{"formula": "MnF₃", "sg": "Pm3̄m, cubic", "case": "antiferromagnetic order between adjacent (110) planes", "xc": "OFR2", "remark": "doubtful: it includes the strain energy of another functional's geometry", "energy relative to the FM-initialized state [meV per Mn atom]": 230.8}
{"formula": "Zr₆PtSi₂", "sg": "P6̄2m, hexagonal", "xc": "r2SCAN", "absorptive part of the interband relative permittivity at 0.5 eV": 83, "absorptive part of the interband relative permittivity at 0.75 eV": 42, "absorptive part of the interband relative permittivity at 1 eV": 30, "absorptive part of the interband relative permittivity at 1.25 eV": 30, "absorptive part of the interband relative permittivity at 1.5 eV": 28, "absorptive part of the interband relative permittivity at 2 eV": 21}
{"formula": "CuTi₂Te₄", "sg": "Fd3̄m, cubic", "xc": "r2SCAN with spin–orbit coupling", "orbital moment μL of Cu for spins parallel to the a axis [μ_B]": 0.003, "orbital moment μL of Ti for spins parallel to the a axis [μ_B]": -0.011, "orbital moment μL of Te for spins parallel to the a axis [μ_B]": 0.003}
{"formula": "CrTaNbO₆", "sg": "P4₂nm, tetragonal", "xc": "r2SCAN+U", "number of 3d electrons per chromium atom in filled states": 4.1, "band center ε_3d − E_VBM of occupied Cr states [eV]": -4.12, "number of 5d electrons per tantalum atom in filled states": 2.3, "band center ε_5d − E_VBM of occupied Ta states [eV]": -6.77, "number of 4d electrons per niobium atom in filled states": 2.7, "band center ε_4d − E_VBM of occupied Nb states [eV]": -5.50}
{"formula": "SrAuSi", "sg": "P6₃/mmc, hexagonal", "xc": "HSE06", "bulk modulus K [GPa]": 66}
{"formula": "KHg2ScCl8", "sg": "P-1", "xc": "r2SCAN+rVV10", "average Bader volume of K [Å3]": 21.4, "average Bader volume of Hg [Å3]": 23.0, "average Bader volume of Sc [Å3]": 9.7, "average Bader volume of Cl [Å3]": 31.0}
{"formula": "K7O2IBr2", "sg": "I4/mmm", "xc": "HSE06", "calculated bandgap energy [eV]": 2.19}
{"formula": "ScTi2VO6", "sg": "P1", "xc": "HSE06", "calculated bandgap energy [eV]": 1.71}
{"formula": "RuFeSi", "sg": "Cmcm, orthorhombic", "xc": "r2SCAN", "magnetic moment per atom [μB per atom]": 0.92}
{"formula": "KLiPaCl₆", "sg": "P3̄1c, trigonal", "xc": "r2SCAN+rVV10", "ΔE_hull [meV/atom]": 10, "crystal binding energy relative to isolated atoms [eV/atom]": 4.19, "ρ [g/cm³]": 3.10, "ΔHf (incl. SOC) [eV/atom]": -2.269}
{"formula": "AgNiF₄", "sg": "Cmmm, orthorhombic", "xc": "r2SCAN+U", "number of 4d electrons per silver atom in filled states": 9.3, "DOS-weighted average of E − EF over occupied Ag 4d states [eV]": -2.66, "number of 3d electrons per nickel atom in filled states": 8.1, "DOS-weighted average of E − EF over occupied Ni 3d states [eV]": -2.81, "number of 2p electrons per fluorine atom in filled states": 5.7, "DOS-weighted average of E − EF over occupied F 2p states [eV]": -3.93}
{"formula": "LiBeAs", "sg": "P4/nmm", "xc": "r2SCAN with spin–orbit coupling", "intrinsic Seebeck coefficient along the a axis at 900 K [μV K⁻¹]": -28, "undoped thermopower at 900 K with ∇T along c [μV K⁻¹]": 377}
{"formula": "PbCu₆O₂(SeO₃)₂Cl₅", "sg": "C2/m, monoclinic", "xc": "HSE06", "calculated min. direct gap [eV]": 2.44, "calculated band gap including spin-orbit coupling [eV]": 2.33}
{"formula": "NbTe₅", "sg": "Cmcm, orthorhombic", "case": "two-dimensional (2D) nanosheet, 1-layer", "xc": "rVV10", "cleavage energy [J m⁻²]": 0.36}
{"formula": "C₁₅H₁₅BF₄N₂", "sg": "P2₁, monoclinic", "xc": "r2SCAN+rVV10", "ΔE_hull [meV/atom]": 155, "crystal binding energy relative to isolated atoms [eV/atom]": 5.07, "ρ [g/cm³]": 1.57}
{"formula": "ScSBr", "sg": "Pmmn, orthorhombic", "xc": "r2SCAN+rVV10", "average Bader volume of Sc [Å3]": 10.1, "average Bader volume of S [Å3]": 28.8, "average Bader volume of Br [Å3]": 37.1}
{"formula": "Yb3P2S8", "sg": "P-3m1", "xc": "r2SCAN+rVV10", "small-sphere absorption in water over the 400–700 nm range [μm²/μm³]": 4.9, "small-sphere absorption in water over the 700–1350 nm range [μm²/μm³]": 4.4}
{"formula": "Ca2Pd4Ga3Si", "sg": "P-4m2", "xc": "r2SCAN", "mean Bader charge on calcium atoms [e]": 1.44, "mean Bader charge on palladium atoms [e]": -0.94, "mean Bader charge on gallium atoms [e]": 0.23, "mean Bader charge on silicon atoms [e]": 0.18}
{"formula": "La₂SiO₅(101̄)", "sg": "P2₁/c, monoclinic", "xc": "r2SCAN", "VBM depth below vacuum [eV]": 6.00}
{"formula": "PdAu3", "sg": "I4/mmm", "xc": "PBEsol", "ρλ figure of merit for basal-plane transport [10⁻¹⁶ Ω m²]": 9.657, "ρλ along the c-axis [10⁻¹⁶ Ω m²]": 9.914}
{"formula": "Ta₂MoVC₄", "sg": "Pmm2, orthorhombic", "xc": "PBEsol", "bulk modulus K [GPa]": 317}
{"formula": "Tl₃La₂CeSe₆", "sg": "C2/m, monoclinic", "xc": "r2SCAN+rVV10", "saturation magnetisation μ_0M_s [T]": 0.031}
{"formula": "CaGe₂P₂", "sg": "R3̄m, rhombohedral", "case": "-0.8% (0001) biaxial strain", "xc": "r2SCAN", "volume per atom [Å³ per atom]": 20.5}
{"formula": "K₂ThSeS₂", "sg": "C2/m, monoclinic", "xc": "r2SCAN with spin–orbit coupling", "valence-band spin splitting Δv [meV]": 0.00, "spin-splitting coefficient αVB [eV Å]": 0.00, "spin splitting of the conduction band [meV]": 0.00, "spin-splitting parameter α of the conduction band [eV Å]": 0.00}